Within DFT-HSE06, triclinic C$_{13}$H$_{11}$AgClN$_3$ [P-1] is found to have a theoretical band gap E$_g$ of 3.16 eV.
Within DFT-r2SCAN, Ba3Pd2In9 [Immm] is found to have a mean Bader charge on barium atoms of 1.20 e, a mean Bader charge on palladium atoms of -0.78 e and a mean Bader charge on indium atoms of -0.23 e.
Within DFT-r2SCAN, Sc2InS4 [Fd-3m] is found to have a formation energy from the elements of -1.71 eV/atom.
Within r²SCAN+rVV10, rhombohedral NaLiSc$_2$Te$_4$ [R-3m] is found to have a magnetic moment of 0.00 μB/atom.
Within DFT-r2SCAN, orthorhombic CeNi$_2$Al$_5$ [Immm] is found to have a G-modulus of 68.6 GPa, a Young's modulus E of 168 GPa, a Poisson coefficient of 0.22, a density of 4.90 g/cc, a bulk modulus (K) of 99.9 GPa and a universal elastic anisotropy index of 0.24.
Within DFT-r2SCAN, rhombohedral Cr$_3$Tc$_2$C$_4$(01-18) [R3m] (spin polarization neglected) is found to have a surface energy γ of 3.40 J/m^2.
NbRh3 [Pm-3m] was studied in DFT-r2SCAN, where its ρ(300 K) equals 8.6 micro-ohm cm.
Within r²SCAN + spin-orbit coupling, orthorhombic Bi$_2$CuSbSe$_5$ [Cmc2$_1$] is found to have a r²SCAN bandgap including SOC of 0.08 eV.
Within DFT (LDA), SbSAt [P21/m] is found to have a formation energy from the elements of -0.36 eV/atom.
Within r²SCAN+rVV10 and r²SCAN, monoclinic BaPTe$_3$ [P2$_1$/c] is found to have a centre of the most intense infrared absorption band of 357 cm⁻¹, an intensity of the strongest infrared line of 65.2 km/mol, a total infrared intensity of 422 km/mol and a largest ω$_{LO}$ among the polar modes of 380 cm⁻¹.
hexagonal HfCu$_2$Zn [P6$_3$/mmc] was studied in DFT-r2SCAN, where its B$_0$ equals 143 GPa.
tetragonal LiPdInF$_6$ [P4$_2$nm] was studied in DFT-r2SCAN, where its formation energy from the elements equals -2.42 eV/atom.
Within vdW-DF3-opt2, tetragonal ScHfAu$_2$ [I4/mmm] (at the lattice parameters of ScHfIr$_2$) is found to have an electronic density of states near the Fermi level (within about 0.2 eV) of 0.912 states/eV per atom and a mean Fermi velocity ⟨v$_F$⟩ of 4.580 10⁵ m/s.
Within r²SCAN+rVV10 shifted to the HSE06 gap, SrCaAs2 [P-62m] is found to have an index of refraction at 589 nm for light polarized perpendicular to the c-axis of 2.81 and a refractive index along the c axis at 589 nm of 4.16.
A neutral Se vacancy in a sheet of In2SeS (32-atom cell, from the pure elements) was studied in WC (remark: doubtful: it includes the strain energy of another functional's geometry), where its defect formation enthalpy ΔH$_f$ equals 2.22 eV.
rhombohedral As$_2$Te$_2$Se [R-3m] was studied in r²SCAN+D4, where its magnetic moment equals 0.00 μB/atom.
Within r²SCAN+rVV10, cubic Mg$_3$ZnTe$_4$(210) [P-43m] (terminated by Te over 2 Mg, from the bulk band edges) is found to have a surface ionisation energy of 6.07 eV.
tetragonal Ru$_4$ZnGa$_2$Sn(001) [P4/mmm] was studied in r²SCAN+rVV10, where its electron work function equals 4.45 eV.
Ge-site Al complexed with O-site F in quartz-type GeO$_2$ was studied in PBE0, where its association energy (Al$_\text{Ge}^{0}$ + F$_\text{O}^{+1}$ ⇌ (Al$_\text{Ge}$–F$_\text{O}$)$^{+1}$, positive if bound) equals 0.64 eV and its association energy (Al$_\text{Ge}^{-1}$ + F$_\text{O}^{+1}$ ⇌ (Al$_\text{Ge}$–F$_\text{O}$)$^{0}$, positive if bound) equals 1.53 eV.
Within DFT-HSE06, the (21-30) surface of CsMgBr3 [P63/mmc] (ending in half a plane of Br over Br (out of CsBr), Cs (out of CsBr), half a plane of Br and 2 Mg, from the bulk band edges) is found to have a surface electron affinity χ of 1.77 eV.
Within DFT-HSE06, N on O's site in sillimanite (Al2SiO5) [Pnma] (site 8d at 0.22 0.01 0.87) (remark: further charges may be stable) is found to have a charge-state transition level (0/-1) referenced to the VBM of 2.98 eV and a charge-state transition level (0/-1) under the CBM of 4.09 eV.
Within DFT-r2SCAN, orthorhombic W$_2$Ir$_2$PtB$_5$ [Imm2] is found to have a B$_0$ of 307 GPa.
Within DFT-HSE06, CuS2O6F2 [P-1] is found to have a clamped-ion dielectric permittivity ε(∞) of 2.37, a refractive index n of 1.54, an optical anisotropy Δn of 0.112, a sub-bandgap reflectance of 0.045 and an electronic part of the polarisability (α$_{el}$) of 10.5 Å³ per formula unit.
Within DFT-r2SCAN, tetragonal Ba$_2$Pd$_4$Ge$_3$As [P-4m2] is found to have a lightness (L*) of 80, a redness (a*) of -1, a color parameter b* of 22 and a CIE 1976 a,b chroma of 23.